At the r2SCAN level, Ba<sub>2</sub>RuRhSi<sub>2</sub> (space group P-4m2, no. 115) (remark: doubtful: it relaxed to a cell whose proportions differ from the given one's by over 8%) shows a conventional cell volume (Z = 1) of 173.7 Å³.

At the r2SCAN+U+rVV10 level, dwornikite (NiSO<sub>4</sub>·H<sub>2</sub>O) shows a conventional cell volume (Z = 4) of 337.0 Å³.

At the HSE06 level, La3Zn2Ga (space group P4/mmm) shows a conventional cell volume of 162.1 Å³, a number of atoms in the cell of 6 and a volume per atom of 27.02 Å³.

At the MACE-MPA-0 (machine-learned potential) level, BiNbSe<sub>4</sub> (space group Cmmm, no. 65) shows a conventional cell volume of 344.0 Å³ and a number of formula units Z of 2.